Calculated properties

HSE06 run on BiNaS2 (R-3m, No. 166) finished: volume of the conventional unit cell (hexagonal axes, 12 atoms) = 286.7 Å³
GFN1-xTB (tight binding) run on Co3PtSi4 (R3, No. 146) finished: volume of the conventional unit cell (hexagonal axes, 24 atoms) = 301.6 Å³